First-principles data

formula, symmetry, case, method, result
cubic Zr4CN3, Pm-3m, -, r²SCAN, N(E) within ~0.2 eV of E_F 0.286 states/eV per atom
palladium(110) surface, -, film 9.6 angstroms in thickness, LDA, N(E) within ~0.2 eV of E_F 2.294 states/eV per atom
orthorhombic PtHfSi2, Pmn21, (100)-plane biaxial strain: +3%, r²SCAN, N(E) within ~0.2 eV of E_F 0.254 states/eV per atom
hexagonal Ti4TeS3, P-6m2, -, GGA-PBEsol, N(E) within ~0.2 eV of E_F 0.621 states/eV per atom
rock-salt scandium arsenide, Fm-3m, -, GGA-PBE, "N(E) within ~0.2 eV of E_F 0.136 states/eV per atom; unscreened plasma energy averaged over polarisation directions 2.886 eV; product of resistivity and electron mean free path, averaged over directions 41.94 10⁻¹⁶ Ω m²"
orthorhombic NiCeSi2, Cmcm, (001)-plane biaxial strain: -1%, GGA-PBE, N(E) within ~0.2 eV of E_F 1.140 states/eV per atom; energy relative to the unstrained structure 2.608 meV/atom; average of the two in-plane principal stresses (tension taken as positive) -2.502 GPa
rhombohedral TiZrC, R3m, -, LAK, N(E) within ~0.2 eV of E_F 0.586 states/eV per atom; mean carrier speed at the Fermi energy 3.252 10⁵ m/s
cubic zirconium carbide, Fm-3m, in the TiC lattice, LDA+SOC, N(E) within ~0.2 eV of E_F 0.125 states/eV per atom